Computed values

compound, symmetry, method, result
Cd3SiTe, Pmmm, LDA, conventional cell volume (5 atoms) 118.1 Å³
C6N6O3, P21, rVV10, conventional cell volume (Z = 2) 380.1 Å³